Computed values

crystal, space group, theory, unit cell volume (6 atoms) [Å³]
Rb₂CaMgSb₂, P4̄m2, PET-MAD-S 1.6 (machine-learned potential), 222.9